LiAgO₂ (space group Imm2); r2SCAN+rVV10; magnetic moment: 0.00 μB per formula unit
GdGa₃O₆ (space group R3); r2SCANh (remark: another spin order may be lower); net moment: 7.0 μB/formula unit
Pt₂Re₂Se₅Te₃ (space group P3m1); rev-vdW-DF2; net magnetic moment: 0.42 μB per formula unit
BaPdSc₂Se₆ (space group C2/m); r2SCAN+rVV10; magnetic moment per formula unit: 0.00 μB
Ba₆ZnGa₂ (space group Immm); r2SCAN; total spin moment: 0.21 μB per formula unit
Cd₂SbBr (space group I-42d); r2SCAN+rVV10; magnetic moment: 0.00 μB per formula unit
Zn₂OS (space group I-42d); r2SCAN+rVV10; net moment: 0.00 μB/formula unit
Ba₂Eu₂Bi₂O (space group I4/mmm); r2SCAN+rVV10 (remark: the magnetic order is undecided); magnetic moment: 13.98 μB per formula unit
UNF (space group P4/nmm); r2SCAN; net moment per formula unit: 0.00 μB
CeIn₃ (space group Pm-3m); BEEF-vdW (remark: in its own antiferromagnetic order); total spin moment: 0.00 μB/formula unit
TiCoGe (space group P-62m); LDA; magnetic moment per formula unit: 0.00 μB
manganotapiolite (manganese(II) tantalate); r2SCANh; magnetic moment: 0.00 μB per formula unit
ScRh₂B₂ (space group Fddd); r2SCAN; magnetic moment: 0.00 μB/formula unit
Mn₂CoAl₃ (space group P4/mmm); r2SCAN (remark: other calculations of this phase find no net moment); net magnetic moment: 5.20 μB per formula unit
manganic fluoride (space group P4₂/mnm); r2SCAN+U; net magnetic moment: 0.00 μB per formula unit
Ca₃Cd (space group Pm-3m); r2SCAN; magnetic moment per formula unit: 0.00 μB
Sr₂MnTiO₆ (space group Fm-3m); r2SCAN+U; total magnetic moment: 0.00 μB per formula unit
Ca₂TiWO₆ (space group P2₁/c); r2SCAN+U; net moment: 0.00 μB/formula unit
bonattite (CuSO₄·3H₂O); r2SCAN+rVV10; total spin moment per formula unit: 1.00 μB
Li₅SbS₄ (space group Cmc2₁); HSE06; total spin moment: 0.00 μB/formula unit
Ti₆PdAu (space group Pm-3); PBEsol; total magnetic moment: 0.00 μB per formula unit
lead fluosilicate (space group R-3); r2SCAN; total spin moment: 0.00 μB/formula unit
CePdSb (space group P6₃/mmc); HISS (remark: other calculations of this phase find no net moment); magnetic moment per formula unit: 1.03 μB
VCd₁₂ (space group Im-3); AM05 (remark: another spin order may be lower); total magnetic moment: 2.75 μB per formula unit
MnAu2Zn (space group Fm-3m); PBEsol; net magnetic moment: 3.95 μB/formula unit
Ba₂Fe₂GeO₇ (space group P2₁2₁2₁); r2SCAN+U; total magnetic moment: 0.00 μB per formula unit
mercury(II) orthoborate (space group R-3c); r2SCAN+rVV10; total spin moment: 0.00 μB per formula unit
FeCoPtNi (space group Pmmm); PBE; net magnetic moment: 5.67 μB/formula unit
LaYNiS₅ (space group P4/nmm); r2SCAN+rVV10; net moment per formula unit: 0.00 μB
Ra₂LaReO₆ (space group Ima2); HSE06 (remark: the magnetic order is undecided); total spin moment per formula unit: 0.00 μB
Ni₂FeF₇ (space group C222₁); r2SCAN+U; total magnetic moment: 0.00 μB per formula unit
IrMn₂Al₃ (space group P4/mmm); r2SCAN (remark: doubtful: it relaxed to a cell whose proportions differ from the given one's by over 8%; another spin order may be lower); total magnetization per formula unit: 5.35 μ_B